Simulation summary

Within r²SCAN, BaCl6Rh (R-3m) is found to have a density of states N(E) averaged over approximately EF ± 0.2 eV of 0.508 states/eV per atom, a spin polarization near EF of -86.49 % and a largest local spin magnetic moment μ_spin of 0.494 Bohr magnetons.
Within r²SCAN, As3Fe2Te (Pm) is found to have a computed SOC-corrected band gap of 0.00 eV.
Within r2SCAN with spin–orbit coupling, electrons in SnS (P-1) (remark: The undoped crystal's own electrons and holes change the coefficient by 10 μV/K or more up to 10¹⁸ per cm³ at 900 K, and the second set's often at heavier doping and lower temperature too. Those values hang on the gap, and on giving electrons and holes the same relaxation time. r2SCAN usually makes a gap too narrow. HSE06 gives these bands a gap of 0.99 eV) is found to have a Seebeck coefficient S at T = 900 K and doping concentration 1e+18 cm⁻³ of -425 μV/K, a Seebeck coefficient S at T = 900 K and doping concentration 1e+19 cm⁻³ of -324 μV/K and a Seebeck coefficient S at T = 900 K and doping concentration 1e+20 cm⁻³ of -158 μV/K.
SSeW (P3m1) was studied in r2SCAN+D3(BJ), where its direction-averaged hole mass mh (harmonic mean) equals 0.834 m₀.